DFT results

According to r²SCAN+U, LaTiO3 (R-3c) has an electron density-of-states effective mass of 2.3 m_0, a N_c at 300 K of 8.9e+19 cm⁻³, an energy difference from the first conduction band to the next with the same spin of 0.00 eV, a hole effective mass m_h* of 5.8 m_0, a density of states effective mass of holes of 11 m_0 and an effective density of states in the valence band at 300 K of 9e+20 cm⁻³. At the r²SCAN level, rhombohedral ZnHfS3O12 (No. 161) shows an electron density-of-states effective mass of 7.2 m_0, a N_c at 300 K of 4.8e+20 cm⁻³, an energy separation between the two lowest conduction bands of 0.03 eV, a hole effective mass m_h* of 8.1 m_0, a density of states effective mass of holes of 12 m_0 and an effective density of states in the valence band at 300 K of 1e+21 cm⁻³.